DFT results

IrO2 (Pa-3) was studied in r2SCAN, where its volume of the conventional unit cell (12 atoms) equals 116.3 Å³ and its volume per atom equals 9.689 Å³.

Within HISS, InHg7 (Fm-3m) is found to have a unit cell volume (32 atoms) of 822.3 Å³.

In8AuAg3 (P422) was studied in HSE03, where its unit cell volume (Z = 1) equals 272.7 Å³.

AlY3Sc3N7 (Cm) was studied in r2SCAN, where its unit cell volume (Z = 2) equals 350.2 Å³ and its volume per atom equals 12.51 Å³.

Zn5MgS6 (Cm) was studied in r2SCAN, where its cell volume V equals 482.1 Å³ and its number of formula units Z equals 2.

Al5P2AsSb2 (Imm2) was studied in SevenNet-0 (machine-learned potential), where its volume of the conventional unit cell equals 489.2 Å³ and its number of formula units Z equals 2.

AlMo6Si (Pm-3) was studied in PBEsol, where its conventional cell volume (8 atoms) equals 116.9 Å³.

Within PET-OMat-S (machine-learned potential), SnZn2SeS3 (Cm) is found to have a volume of the conventional unit cell of 338.7 Å³, a number of atoms in the cell of 14 and a volume per atom of 24.19 Å³.

Within optB86b-vdW, Ca5SrSe6 (C2/m) is found to have a unit cell volume of 634.9 Å³ and a number of formula units Z of 2.

Hf3ZrN4 (C2/m) was studied in PBEsol, where its volume of the unit cell equals 183.1 Å³ and its number of formula units Z equals 2.

Within MACE-MPA-0 (machine-learned potential), ZrBi3Ag2NaS8 (C2/m) is found to have a unit-cell volume (Z = 2) of 729.0 Å³ and a volume per atom of 24.30 Å³.

ZrCu2Ge2 (Fmmm) was studied in LDA, where its unit cell volume equals 297.2 Å³ and its number of formula units Z equals 4.

Within AM05, RuMo (P4/nmm) is found to have a unit cell volume of 58.44 Å³, a number of atoms in the cell of 4 and a volume per atom of 14.61 Å³.

Within RPBE, VTaN (P3m1) is found to have a unit cell volume (Z = 1) of 37.02 Å³.

Within r2SCAN+rVV10, CuPdCl6 (C2/m) is found to have a volume of the conventional unit cell of 343.5 Å³ and a number of formula units Z of 2.

Within r2SCAN, CaZn5 (Cmcm) is found to have a volume of the unit cell of 425.8 Å³ and a number of formula units Z of 4.